{"compound": "ScInAlN₃", "space_group": "No. 164", "method": "PET-OMAD-S (machine-learned potential)", "unit cell volume (12 atoms) [Å³]": 127.8}
{"compound": "SrMgF₄", "space_group": "No. 4", "method": "BEEF-vdW", "unit cell volume [Å³]": 1027, "number of formula units Z": 12, "volume per atom [Å³]": 14.27}
{"compound": "La₃Au₃Zn₈", "space_group": "No. 71", "method": "r2SCAN meta-GGA", "unit cell volume [Å³]": 551.3, "number of atoms in the cell": 28}
{"compound": "La₂Rh₃Cd", "space_group": "No. 166", "method": "PET-MAD-S 1.6 (machine-learned potential)", "unit cell volume (hexagonal axes, Z = 3) [Å³]": 361.1}
{"compound": "Cd₂ZnSTe₂", "space_group": "No. 8", "method": "DFT (PBEsol)", "unit cell volume (Z = 2) [Å³]": 343.1}
{"compound": "Mo₂GaC MAX phase", "method": "DFT (PBEsol)", "unit cell volume (Z = 2) [Å³]": 104.0}
{"compound": "CoPdSn₂", "space_group": "No. 164", "method": "DFT (PBEsol)", "unit cell volume (Z = 1) [Å³]": 72.03}
{"compound": "LiCNS", "space_group": "No. 62", "method": "r2SCAN+D3(BJ)-ATM", "unit cell volume [Å³]": 234.8, "number of formula units Z": 4}
{"compound": "MoSiC2", "space_group": "P63mc", "method": "MACE-MPA-0 (machine-learned potential)", "unit cell volume (8 atoms) [Å³]": 93.10}
{"compound": "Zr₂Mo₂C₃Si", "space_group": "No. 44", "method": "PET-MAD-S 1.6 (machine-learned potential)", "unit cell volume (Z = 2) [Å³]": 210.7}
{"compound": "Sr₂AgCd", "space_group": "No. 11", "method": "r2SCAN meta-GGA", "unit cell volume [Å³]": 270.1, "number of formula units Z": 2}
{"compound": "Mg₄La₄CdAg₃In₄", "space_group": "No. 215", "method": "HSE06 hybrid DFT", "unit cell volume [Å³]": 405.6, "number of atoms in the cell": 16}
{"compound": "Ba₂AlIO₆", "space_group": "No. 225", "method": "r2SCAN meta-GGA", "unit cell volume (40 atoms) [Å³]": 538.0}
{"compound": "Li₂SnTeO₆", "space_group": "No. 146", "method": "HSE06 hybrid DFT", "unit cell volume (hexagonal axes, 30 atoms) [Å³]": 308.1, "volume per atom [Å³]": 10.27}
{"compound": "CuPt-ordered In2SbAs", "space_group": "R3m", "method": "r2SCAN+rVV10", "unit cell volume (hexagonal axes) [Å³]": 376.3, "number of formula units Z": 3}
{"compound": "Cd₅HgS₂Se₄", "space_group": "No. 156", "method": "PET-OMat-S (machine-learned potential)", "unit cell volume [Å³]": 345.3, "number of formula units Z": 1, "volume per atom [Å³]": 28.78}